How well do first-principles methods describe hcp Tb (P63/mmc)?

### Density
| source | value | notes |
|---|---|---|
| r²SCAN | 8.08 g/cm³ | calculated |
| GGA-PBEsol | 9.082 g/cm³ | calculated |
| measured | 8.27 g/cm³ | hexagonal, 293 K |
| measured | 8.23 g/cm³ | hexagonal, 298 K |

### Lattice constant a
| source | value | notes |
|---|---|---|
| r²SCAN | 3.625 Å | calculated |
| r2SCAN0 | 3.639 Å | calculated |
| HSEsol | 3.599 Å | calculated |
| HSE | 3.652 Å | calculated |
| GGA-PBEsol | 3.469 Å | calculated |
| r2SCAN+rVV10 | 3.602 Å | calculated |
| revPBE+D3 | 3.569 Å | calculated |
| RPBE | 3.695 Å | calculated |
| optB88-vdW | 3.583 Å | calculated |
| GGA-PBE | 3.633 Å | calculated |
| optB86b-vdW | 3.571 Å | calculated |
| LDA | 3.476 Å | calculated |
| vdW-DF-cx | 3.553 Å | calculated |
| LAK | 3.683 Å | calculated |
| measured | 3.6 Å | hcp, 297 K, X-ray diffraction |

### Band gap
| source | value | notes |
|---|---|---|
| GGA-PBEsol | 0.00 eV | calculated |
| GGA-PBE | 0.00 eV | calculated |
| LDA | 0.00 eV | calculated |
| r²SCAN | 0.00 eV | calculated |
| measured | 0 eV | a metal, no gap |